First-principles data

In6IrSe2S in #1 / r²SCAN+rVV10 / stiffness matrix element C44 20.6 GPa / stiffness matrix element C55 10.9 GPa / stiffness matrix element C66 19.4 GPa / stiffness matrix element C14 -5.1 GPa / stiffness matrix element C15 6.5 GPa / stiffness matrix element C16 -3.1 GPa
BaFe2I8 in #12 / r²SCAN+U+rVV10 / largest on-site spin moment (sphere-integrated) 3.82 Bohr magnetons
KHoMo2O8 in #60 / r2SCAN / maximum phonon frequency 971 cm^-1 / DOS-weighted average phonon frequency ω_av 364 cm^-1 / Debye temperature from the mean lattice vibrational frequency 698 K / largest phonon DOS gap 230 cm^-1 / zero-point energy 67.7 meV/atom / specific heat at constant volume at 298 K 0.432 J/g·K
Ca3Au4Zn4 in #71 / r2SCAN / density of states at the Fermi energy including spin-orbit interaction 0.46 per eV per atom
Rb4CdU3O12 in #229 / r2SCAN / convex hull distance ΔE_hull 0.0 meV/atom / cohesive energy per atom 5.55 eV atom⁻¹ / density ρ 7.00 g/cm3 / energy of formation including the spin-orbit interaction -2.853 eV atom⁻¹
La4CuMn3O12 in #2 / HSE06 / calculated energy gap for one spin direction 4.01 eV
Ti2Pt2Cu2InAl in #115 / r2SCAN / λ at the reflectance dip 440 nm / minimum reflectance of the dip 37 %
Zr3AuO in #63 / r2SCAN / ΔH_f -1.45 eV atom⁻¹
alpha-NdB3O6, point defect Mg_Nd / r²SCAN with HSE06 band edges (remark: further charges may be stable) / number of unpaired spins in the 0 charge state (4f electrons not counted) 1 / number of unpaired spins in the -1 charge state (4f electrons not counted) 0.00
Ba3Sb4O in P21/c / r²SCAN+rVV10 / average QTAIM atomic volume of Ba 28.8 Å³ / average QTAIM atomic volume of Sb 41.2 Å³ / average QTAIM atomic volume of O 18.3 Å³
As2O3 in #160 / SCAN+rVV10 / hole effective mass (harmonic mean over directions) 1.065 m₀
MgIn2GeN4 in I-42m, electrons / HSE06 with spin–orbit coupling / 300 K Seebeck coefficient when doped to 1e+18 carriers per cubic centimeter -268 μV K⁻¹ / 300 K Seebeck coefficient when doped to 1e+19 carriers per cubic centimeter -103 μV K⁻¹ / 300 K Seebeck coefficient when doped to 1e+20 carriers per cubic centimeter -27 μV K⁻¹